Calculated properties

formula, space group, system, method, remark, result, measured
Fm-3m CaTe(100) on Fd-3m Gd2Ti2O7(100), -, -, r²SCAN+rVV10 with HSE06 band edges, 4f levels left out, band offset VBM(film) − VBM(substrate) 2.96 eV; band offset CBM(film) − CBM(substrate) 0.495 eV, -
Mn2RhIr, "I4/mmm, No. 139", -, r2SCAN, -, n(Mn 3d) per atom summed over filled states 5.5; occupied Mn 3d band center relative to the Fermi level -3.07 eV; n(Rh 4d) per atom summed over filled states 8.3; occupied Rh 4d band center relative to the Fermi level -2.97 eV; n(Ir 5d) per atom summed over filled states 8.0; occupied Ir 5d band center relative to the Fermi level -3.18 eV, -
WAl, "I41/amd, No. 141", -, AM05, -, enthalpy of formation -0.03 eV atom⁻¹, -
"Mo(110) on Na4OI2(001), coincidence cell 2", -, -, r²SCAN+rVV10, this method failed a lab check: work of separation, interface separation energy 0.670 J/m², -
V4InZnC2, "P-6m2, No. 187", -, HSE03, -, DOS near EF (about ±0.2 eV) 0.374 states/eV per atom, -
BaLaCuSe2S, "Cmcm, No. 63", -, r²SCAN + SOC, -, "thermopower S (undoped, a direction, 900 K) -514 μV K⁻¹; intrinsic Sbb(900 K) -406 μV K⁻¹; intrinsic c-axis thermopower at 900 K -568 μV K⁻¹", -
LiOsF6, R-3, at 300 K, r2SCAN, -, "lattice thermal conductivity 1.7 W m⁻¹ K⁻¹; phonon thermal conductivity of the isotopically pure crystal 1.7 W m⁻¹ K⁻¹; polycrystalline lattice thermal conductivity (100 nm grain size) 1.4 W m⁻¹ K⁻¹; phononic thermal diffusivity 0.63 mm²/s; isochoric volumetric heat capacity 2.67 MJ/(m³ K); anharmonic linewidth/frequency (heat-capacity-weighted, %) 7.9", -
SrTe(100)/Ge(111) heterointerface, -, -, r²SCAN+rVV10 with HSE06 band edges, -, band offset VBM(film) − VBM(substrate) -1.70 eV; band offset CBM(film) − CBM(substrate) -0.172 eV, -
TlCr2PaO8, "C2/m, No. 12", -, r2SCAN, -, hull distance 122 meV atom⁻¹; cohesive energy Ec 5.48 eV atom⁻¹; density ρ 5.05 g/cm³; formation energy with SOC -2.295 eV atom⁻¹, -
SbCNS3F6, P-1, -, r²SCAN+rVV10 shifted to the HSE06 gap, -, n∞ 2.00; electronic part of the relative permittivity (εel) 4.01; real part of the complex refractive index at 589 nm 1.73; static electronic birefringence 0.561; Δn(589 nm) 0.985; photon energy at which the direct absorption coefficient reaches 1 μm⁻¹ 1.60 eV, -
Ni2Pd5Au5, C2/m, -, r2SCAN, -, magnetic moment on the nickel atom 1.10 μ_B, -
Ba3TiS5, "I4/mcm, No. 140", niobium incorporated on the titanium sublattice (Nb(Ti)), HSE06, further charges may be stable, (+1/0) thermodynamic transition level above the valence band edge 1.67 eV; (+1/0) thermodynamic transition level below the conduction band edge 0.54 eV, -
WPt2Co, "Cmcm, No. 63", external pressure of 6 GPa, PBEsol, -, average volume per atom 13.6 Å³ per atom, -
Sc4Ir2Pd, "R-3m, No. 166", -, "r²SCAN, quasi-harmonic to first order", -, r2SCAN-calculated average linear thermal expansivity at room temperature 9.3 ppm/K; r²SCAN mean coefficient of linear thermal expansion (CLTE) between 300 and 1000 K 9.8 ppm/K; r2SCAN Grüneisen parameter γ at room temperature 1.67; r2SCAN thermal pressure coefficient at room temperature 3.51 MPa/K, -
Bi3TaO7, "P-1, No. 2", "manganese incorporated on the tantalum sublattice (Mn(Ta)), Wyckoff site 1b, x = 0, y = 0, z = 0.5, growth conditions minimizing the defect formation energy", r²SCAN with HSE06 band edges, further charges may be stable, defect formation energy of the -1 charge state for EF at the valence band edge 1.88 eV; defect formation energy of the -2 charge state for EF at the valence band edge 3.82 eV; defect formation energy of the -3 charge state for EF at the valence band edge 6.51 eV; defect formation energy of the -4 charge state for EF at the valence band edge 10.25 eV, -
Ba3AlP3, "Cmce, No. 64", -, HSE06 + SOC, -, intrinsic S at T = 900 K (DOS scattering model) -623 μV K⁻¹, -
ordered zinc-blende Si0.5Ge0.5, -, "gallium interstitial migration, charge state +1", HSE06, -, 3D migration energy barrier Em 1.47 eV, -
Ti3C, "Immm, No. 71", -, HSE06, -, DOS near EF (about ±0.2 eV) 0.613 states/eV per atom; Fermi velocity averaged over the Fermi surface 3.505 10⁵ m/s, -
amorphous Ge26S74, -, -, r²SCAN+rVV10, a learned potential made the glass, density ρ 2.495 g/cm³; Young's modulus E 11.149 GPa; mean number of nearest neighbours 2.520; avg. bond length 2.205 Å; E_form -0.212 eV atom⁻¹, -
MgSe, "P42/mnm, No. 136", -, HSE06, -, density ρ 3.114 g/cm³; mean nearest-neighbour (NN) spacing 2.559 Å; lattice parameter a 7.184 Å; cell length c 4.267 Å; average Se-site bond length (4 nearest neighbors) 2.577 Å, "MgSe (rock salt, Fm-3m): density = 4.2 g/cm³"
ordered Hf0.8Ti0.2C, "I4/m, No. 87", -, the RPA on the bulk modulus (on r²SCAN's orbitals), -, RPA bulk modulus 250 GPa, -
Mo3Ga(110) on AgGaTe2(110), -, -, r²SCAN+rVV10, this method failed a lab check: work of separation, interface separation energy 2.71 J/m², -
SrRh2P4, "I4/mmm, No. 139", -, r2SCAN, -, wavelength of the reflectance dip 390 nm; dip reflectivity R_dip 33 %, -
Ba2Cu(PO4)2, C2/m, "(001) surface, ending in O over O and Ba", r2SCAN, -, outward relaxation of surface O atoms relative to the slab center -0.04 Å, -
Ta3Ga2, "P4/mbm, No. 127", hole carriers, HSE06 + SOC, -, Seebeck coefficient α for a doping density of 1e+18/cm³ at room temperature 8 μV K⁻¹; Seebeck coefficient α for a doping density of 1e+19/cm³ at room temperature 8 μV K⁻¹; Seebeck coefficient α for a doping density of 1e+20/cm³ at room temperature 8 μV K⁻¹; Seebeck coefficient α for a doping density of 1e+21/cm³ at room temperature 7 μV K⁻¹, -
Ba2SrZn2, Cmmm, -, r2SCAN, -, ⟨V_Bader⟩(Ba) 37.2 Å³; ⟨V_Bader⟩(Sr) 62.7 Å³; ⟨V_Bader⟩(Zn) 35.8 Å³, -
"non-crystalline BMgON (27.2 at.% B, 19.7 at.% Mg, 38.2 at.% O and 14.9 at.% N)", -, -, r²SCAN with HSE06's shift, a learned potential made the glass, calculated Tauc gap 5.216 eV; RI at 633 nm 1.684, -
YOs2P2, "I4/mmm, No. 139", -, HSE12s, -, lowest optical-branch frequency at the BZ center (negative for an imaginary mode) 89.94 cm⁻¹, -
Ba2P2O7, "Amm2, No. 38", -, r2SCAN, -, me* along a 0.65 mₑ; me*[010] 0.65 mₑ; conduction-band effective mass along c 0.77 mₑ, -
Hf3N, "P6322, No. 182", -, r2SCAN, -, λe-ph 0.23; percentage of the electron-phonon coupling constant λ from the three lowest branches 38 %; Tc 0.00 K; anisotropic Tc 0.00 K; γ (with electron-phonon mass enhancement) 2.5 mJ/(K² mol of formula units); sum of the spin-up and spin-down DOS at the Fermi energy 0.22 per eV per atom, -
Pt2AgAuGa4, "Pm, No. 6", "biaxial ε∥ = +1%, (010) plane", HSE06, -, average volume per atom 16.9 Å³ per atom, -
LaRhPd2Ga4, R-3m, -, r2SCAN, -, D(EF) 0.33 per eV per atom, -